Computed values

Q: What does r²SCAN give for Pd2Au3Bi2 (space group P-1)?
A: The unit cell volume is 143.2 Å³ and the number of atoms in the cell is 7.